First-principles data

According to r²SCAN+rVV10, NaLi3Tl2Bi2 (P-3m1) has a total spin moment of 0.00 μB/formula unit.
According to DFT-PBEsol, LiMgPdSn-type MnFeCoSi has a total spin moment of 4.0 μB/formula unit.
According to DFT-r2SCAN, Sc3Ir4In (R-3m, rhombohedral) has a total spin moment of 0.00 μB/formula unit.
According to r²SCAN+rVV10, ThSeS (P-62m) has a total spin moment of 0.00 μB/formula unit.
According to DFT-HSE06, rock salt cobaltous oxide (Fm-3m, cubic) has a total spin moment of 0.00 μB/formula unit.
At the DFT-r2SCAN level, Ca2BC2N2(CN) (P1) shows a total spin moment of 0.00 μB/formula unit.
According to DFT-r2SCAN, Co3Cu2Si (P21/m, monoclinic) (remark: the magnetic order is undecided) has a total spin moment of 4.56 μB/formula unit.
According to DFT-r2SCAN, Cs2NaGdP2 (Ibam, orthorhombic) has a total spin moment of 7.00 μB/formula unit.
According to DFT-r2SCAN, Cu2CrSiSe4 (Pmn21) (remark: another spin order may be lower) has a total spin moment of 4.0 μB/formula unit.
According to DFT-r2SCAN, Sr3ZnTiN4 (P4/nmm, tetragonal) has a total spin moment of 0.00 μB/formula unit.
At the DFT-r2SCAN level, Pd3Pt4 (Immm) (remark: the magnetic order is undecided) shows a total spin moment of 2.7 μB/formula unit.
At the DFT-r2SCAN level, Li2Mg2Ag5 (P-1, triclinic) shows a total spin moment of 0.00 μB/formula unit.
According to r²SCAN+rVV10, K3NbSe4 (Pnma) has a total spin moment of 0.00 μB/formula unit.
At the DFT-r2SCAN level, MoNi6Au (P4/mmm, tetragonal) shows a total spin moment of 0.00 μB/formula unit.
At the r²SCAN+rVV10 level, ZnSnWSe5 (C2) shows a total spin moment of 0.00 μB/formula unit.
According to DFT-r2SCAN, Ni2Th7N5 (Cmmm, orthorhombic) has a total spin moment of 0.00 μB/formula unit.